DFT results

PBE gives Cu₅Mg₂ [I4/mmm] a cell volume V of 196.6 Å³, a number of formula units Z of 2 and a volume per atom of 14.05 Å³. r²SCAN predicts that SrGa2O4 [I-42d] has a cell volume V (28 atoms) of 374.6 Å³. r²SCAN gives ZnCa₂H₆ [Fm-3m] a cell volume V (Z = 4) of 359.3 Å³. PET-OMat-S (machine-learned potential) predicts that CrAgK₃SeO₈ [P3m1] has a cell volume V of 238.5 Å³, a number of atoms in the cell of 14 and a volume per atom of 17.04 Å³.